First-principles data

r2SCAN+U+rVV10 predicts that monoclinic InCrCl6 (space group C2) (for T = 600 K) has a phonon thermal conductivity of 1.5 W m-1 K-1, a phonon thermal conductivity of the isotopically pure crystal of 1.5 W m-1 K-1, a κ_lat (grain size 100 nm) of 1.2 W m-1 K-1, a lattice thermal diffusivity of 0.92 mm²/s, a constant-volume heat capacity of 1.67 MJ/(m³ K) and an anharmonic phonon linewidth as a percentage of phonon frequency (weighted by heat capacity) of 3.7.
GGA-PBEsol predicts that tetragonal Ba2HfSe4 (space group I4/mmm) (remark: without LO-TO splitting) has a maximum zone-center phonon frequency (no LO-TO splitting) of 242 cm⁻¹.
r²SCAN predicts that La4Si3 (space group I-43d) has an Im ε_inter at ħω = 0.5 eV of 23, an Im ε_inter at ħω = 0.75 eV of 39, an Im ε_inter at ħω = 1 eV of 29, an Im ε_inter at ħω = 1.25 eV of 23, an Im ε_inter at ħω = 1.5 eV of 19 and an Im ε_inter at ħω = 2 eV of 15.
r2SCAN+rVV10 gives a random alloy of GeS0.75Se0.25 (space group Pnma) a formation energy of -0.3 eV/atom.
PBE0 predicts that Sr on Zr's site next to interstitial H in monoclinic ZrO2 (space group P21/c) (remark: the host may rearrange around Sr_Zr–H_i(+1); the host may rearrange around Sr_Zr(0)) has a pair binding energy ((Sr_{Zr}-H_{i})^{+} formed from Sr_{Zr}^{0} + H_{i}^{+}, isolated defects minus complex) of 0.32 eV.
r²SCAN predicts that orthorhombic CoNiB2 (space group Amm2) has an EFG tensor eigenvalue Vzz for Co of -1.59 ×10²¹ V/m², an electric field gradient asymmetry η at the cobalt nucleus of 0.89, an absolute value of the nuclear quadrupole coupling constant of cobalt of 16.2 MHz, a maximum cobalt nuclear quadrupole resonance (NQR) frequency of 3.17 MHz, an EFG tensor eigenvalue Vzz for Ni of 2.62 ×10²¹ V/m² and an electric field gradient asymmetry η at the nickel nucleus of 0.16.
Boltzmann equation in PET-MAD, on a structure that the potential relaxed and DFT didn't predicts that rhombohedral InGeSe (space group R-3m) (temperature: 300, grain: 20) has a mean LTC in 20 nm grains at 300 K from Boltzmann transport calculations using a machine-learned force field of 2.656 W m-1 K-1.
r2SCAN+U gives tetragonal MnFe2F8 (space group I-42m) a 3d-projected electron count per Mn site in the occupied bands of 5.1, a mean energy of the filled manganese 3d states measured from the valence band edge of -1.19 eV, a 3d-projected electron count per Fe site in the occupied bands of 5.5, a mean energy of the filled iron 3d states measured from the valence band edge of -6.31 eV, a 2p-projected electron count per F site in the occupied bands of 5.7 and a mean energy of the filled fluorine 2p states measured from the valence band edge of -3.60 eV.